- CaHgO2 (space group R-3m), temperature: 300, bands: hse06, doping: 19: Boltzmann transport with scattering in proportion to the density of states (r2SCAN's bands fitted to HSE06's, with spin-orbit coupling) Seebeck coefficient with 10¹⁹ electrons per cm³ at 300 K, with scattering in proportion to the density of states -355 μV/K, Seebeck coefficient with 10¹⁹ holes per cm³ at 300 K, with scattering in proportion to the density of states 283 μV/K